DFT results

Q: What does MACE-MPA-0 (machine-learned potential) give for LaMnSi (P4/nmm)?
A: The unit cell volume (6 atoms) is 125.9 Å³.

Q: What does TPSS give for Mg3BN3 (P4/mmm)?
A: The unit cell volume is 75.77 Å³, the number of formula units Z is 1 and the volume per atom is 10.82 Å³.

Task: estimate the MACE-MPA-0 (machine-learned potential) result for Ge2 Hf2 Si1 Ti3 Zr1 (Amm2, No. 38).
Answer: unit cell volume (Z = 2) 316.5 Å³

Q: What does TM give for C4 Ta1 Ti7 (R3m, No. 160)?
A: The unit cell volume (hexagonal axes, Z = 3) is 477.6 Å³.

Task: estimate the r²SCAN+U result for Cr2 La1 O8 Pr1 (I4̄m2, No. 119).
Answer: unit cell volume 355.4 Å³ and number of atoms in the cell 24

Task: estimate the DFT (PBEsol) result for CuPt-ordered Ga2PAs (R3m).
Answer: unit cell volume (hexagonal axes, 12 atoms) 261.0 Å³

Q: What does r²SCAN+rVV10 give for Pd1 Rb2 Sn1 Te4 (I4/mcm, No. 140)?
A: The unit cell volume (32 atoms) is 1121 Å³.

Task: estimate the PET-OMat-S (machine-learned potential) result for Li2 Na1 O4 W1 (I4̄2m, No. 121).
Answer: unit cell volume 198.9 Å³ and number of atoms in the cell 16

Task: estimate the RPBE result for Mg2 S1 Te1 (R3m, No. 160).
Answer: unit cell volume (hexagonal axes) 357.6 Å³, number of formula units Z 3 and volume per atom 29.80 Å³

Task: estimate the r2SCAN meta-GGA result for Ag3 As6 La3 Li1 Mg2 (P31m, No. 157).
Answer: unit cell volume 353.9 Å³, number of atoms in the cell 15 and volume per atom 23.59 Å³

Q: What does r2SCAN meta-GGA give for Cs1 O3 Pa1 (C2/m, No. 12)?
A: The unit cell volume (40 atoms) is 880.4 Å³.

Task: estimate the DFT-LDA result for ordered MgMnSi₀.₇₅Ge₀.₂₅ (I4mm, No. 107) (remark: not the ground state).
Answer: unit cell volume 354.5 Å³, number of atoms in the cell 24 and volume per atom 14.77 Å³